Computed values

formula & space group & method & remark & result \\
\hline
CoK2Te2 & Ibam & r²SCAN & - & volume of the unit cell 698.6 Å³; number of atoms in the cell 20 \\
Au2NiSn & Fm-3m & GGA-PBEsol & - & volume of the unit cell 263.8 Å³; number of atoms in the cell 16 \\
ClPZn2 & I-42d & mBEEF & - & volume of the unit cell (16 atoms) 362.3 Å³; volume per atom 22.64 Å³ \\
Mg2Rh3Ti2 & R-3m & r²SCAN & - & volume of the unit cell (hexagonal axes, Z = 3) 348.8 Å³ \\
Zr6RhSn & Pm-3 & PET-OMat-S (machine-learned potential) & - & volume of the unit cell (8 atoms) 169.3 Å³; volume per atom 21.17 Å³ \\
PdAu2AgIn2 & R3m & PET-OMat-S (machine-learned potential) & - & volume of the unit cell (hexagonal axes) 397.7 Å³; number of atoms in the cell 18 \\
B2 ClK & - & PBE+D4 & - & volume of the unit cell 54.51 Å³; number of formula units Z 1; volume per atom 27.25 Å³ \\
AlGeIr2Mn2Ti2 & P-4m2 & HSE & - & volume of the unit cell (8 atoms) 106.5 Å³ \\
PtSSe3V & P3m1 & LDA & - & volume of the unit cell 113.3 Å³; number of formula units Z 1 \\
MgHgSi2P4 & I-4 & GGA-PBEsol & - & volume of the unit cell 332.2 Å³; number of atoms in the cell 16 \\
La2O12Ta3Y & C2/c & HSEsol & - & volume of the unit cell (72 atoms) 928.8 Å³ \\
BaHfNaO6Sb & P2_1/m & HSE & - & volume of the unit cell (20 atoms) 266.0 Å³ \\
TiPtAl2 & Fm-3m & GGA-PBEsol & - & volume of the unit cell 236.1 Å³; number of atoms in the cell 16 \\
Ag3GeY & P4mm & r²SCAN & - & volume of the unit cell 102.3 Å³; number of atoms in the cell 5 \\
Ge4SeSn4Te7 & Cm & r²SCAN & - & volume of the unit cell 969.0 Å³; number of atoms in the cell 32 \\
AgAl5Ti4 & P4/mmm & MACE-MPA-0 (machine-learned potential) & - & volume of the unit cell (Z = 1) 161.3 Å³ \\
NiZrS2 & P3m1 & r²SCAN & - & volume of the unit cell (Z = 1) 67.96 Å³ \\
Ni2PrSb2 & I4/mmm & GGA-PBE & not the ground state & volume of the unit cell 205.9 Å³; number of formula units Z 2 \\
Be2CeIr2 & I4/mmm & r²SCAN & - & volume of the unit cell 155.3 Å³; number of formula units Z 2; volume per atom 15.53 Å³ \\
BeRu2Zr & Fm-3m & r²SCAN & - & volume of the unit cell 227.4 Å³; number of formula units Z 4 \\
Ir8TlW & Cmmm & r²SCAN & - & volume of the unit cell 657.6 Å³; number of atoms in the cell 40 \\
Zr2SSe2Te & Pm & BEEF-vdW & - & volume of the unit cell 171.2 Å³; number of formula units Z 1 \\
CaCo4Y & F-43m & r²SCAN & - & volume of the unit cell (Z = 4) 371.5 Å³; volume per atom 15.48 Å³ \\
Co & P4_132 & GGA-PBEsol & - & volume of the unit cell (20 atoms) 212.0 Å³ \\
SZn & P3m1 & GGA-PBE & - & volume of the unit cell 646.0 Å³; number of formula units Z 16 \\
Nb2Fe3Si & P-3m1 & GGA-PBE & - & volume of the unit cell 159.5 Å³; number of formula units Z 2 \\
B12Ga3IK3S12Sm & P6_322 & RPBE & - & volume of the unit cell 1439 Å³; number of formula units Z 2; volume per atom 22.49 Å³ \\
Cs3Te4V & I-43m & GGA-PBEsol & - & volume of the unit cell (Z = 2) 716.9 Å³ \\
Sr2BiTaO6 & Fm-3m & SevenNet-l3i5 (machine-learned potential) & - & volume of the unit cell 632.8 Å³; number of atoms in the cell 40 \\
Al4Cr & Im-3m & r²SCAN & - & volume of the unit cell 181.6 Å³; number of atoms in the cell 10 \\
Ag2BaS2SiTe2 & C2 & PET-MAD-S 1.6 (machine-learned potential) & - & volume of the unit cell 443.2 Å³; number of atoms in the cell 16; volume per atom 27.70 Å³ \\
As2KNa5 & Immm & r2SCAN0 & - & volume of the unit cell (16 atoms) 489.7 Å³ \\